{"formula": "Nb2W3Mo4", "sg": "P-3m1", "xc": "DFT-PBEsol", "cell volume V (Z = 1) [Å³]": 142.8}
{"formula": "CdZn2O3", "sg": "Cc", "xc": "hybrid DFT (HSE06)", "cell volume V [Å³]": 317.3, "number of formula units Z": 4}
{"formula": "SnSi4C2Ge3", "sg": "Cm", "xc": "MACE-MPA-0 (machine-learned potential)", "cell volume V [Å³]": 355.0, "number of formula units Z": 2}
{"formula": "Nb2MoIr3Co6", "sg": "Pmmm", "xc": "DFT-PBEsol", "cell volume V (Z = 1) [Å³]": 150.7, "volume per atom [Å³]": 12.56}
{"formula": "TiCu2", "sg": "Cmcm", "xc": "DFT (r2SCAN)", "cell volume V [Å³]": 157.4, "number of formula units Z": 4}
{"formula": "LiMgAs", "sg": "F-43m", "xc": "hybrid DFT (HSE06)", "cell volume V (Z = 4) [Å³]": 234.2}
{"formula": "ordered Cs0.5Rb0.5AgS", "sg": "P4mm", "xc": "DFT-PBEsol", "cell volume V [Å³]": 154.5, "number of atoms in the cell": 6}
{"formula": "AuAlSSe", "sg": "I212121", "xc": "DFT (r2SCAN)", "cell volume V [Å³]": 358.9, "number of formula units Z": 4}
{"formula": "B4NAs3", "sg": "Amm2", "xc": "DFT-PBEsol", "cell volume V (Z = 2) [Å³]": 185.1}
{"formula": "Cs2SrPuO6", "sg": "Fm-3m", "xc": "DFT (r2SCAN)", "cell volume V [Å³]": 732.8, "number of atoms in the cell": 40, "volume per atom [Å³]": 18.32}
{"formula": "CsFeI3", "sg": "C2/m", "xc": "DFT-PBEsol", "cell volume V (Z = 4) [Å³]": 810.9}
{"formula": "Be2(BO3)(OH)", "sg": "Pbca", "xc": "r2SCANh", "cell volume V (Z = 8) [Å³]": 521.6}
{"formula": "Na2Mg3Fe5O10", "sg": "P-1", "xc": "r2SCAN+U+rVV10", "cell volume V (40 atoms) [Å³]": 398.4}
{"formula": "Ge3C", "sg": "P63mc", "xc": "MACE-MPA-0 (machine-learned potential)", "cell volume V (8 atoms) [Å³]": 135.1}
{"formula": "Mg2Ag5Zn5", "sg": "C2/m", "xc": "r2SCAN+rVV10", "cell volume V [Å³]": 379.4, "number of atoms in the cell": 24, "volume per atom [Å³]": 15.81}
{"formula": "orthorhombic copper germanium selenide", "xc": "DFT (r2SCAN)", "cell volume V (12 atoms) [Å³]": 259.0, "volume per atom [Å³]": 21.58}
{"formula": "Ba3SrF8", "sg": "Pm-3m", "xc": "DFT-PBEsol", "cell volume V [Å³]": 220.6, "number of formula units Z": 1}
{"formula": "Cu2PS4", "sg": "I-42m", "xc": "DFT (r2SCAN)", "cell volume V (14 atoms) [Å³]": 272.7}
{"formula": "LuAg", "sg": "Pm-3m", "xc": "DFT (r2SCAN)", "cell volume V (Z = 1) [Å³]": 44.26, "volume per atom [Å³]": 22.13}
{"formula": "Sc3CoGa2Al9", "sg": "P4/mmm", "xc": "DFT (r2SCAN)", "cell volume V (Z = 1) [Å³]": 246.4}
{"formula": "HfN (hafnium mononitride)", "sg": "P63/mmc", "xc": "DFT-PBE", "cell volume V (4 atoms) [Å³]": 46.42}
{"formula": "Bi4PdRh", "sg": "P2/m", "xc": "PET-MAD-S 1.6 (machine-learned potential)", "cell volume V (Z = 1) [Å³]": 153.4, "volume per atom [Å³]": 25.57}
{"formula": "triclinic CuWO4", "sg": "P-1", "xc": "PET-OMat-S (machine-learned potential)", "cell volume V (12 atoms) [Å³]": 141.7}
{"formula": "Ag12HgS6", "sg": "R-3", "xc": "hybrid DFT (HSE06)", "cell volume V (hexagonal axes) [Å³]": 1237, "number of formula units Z": 3}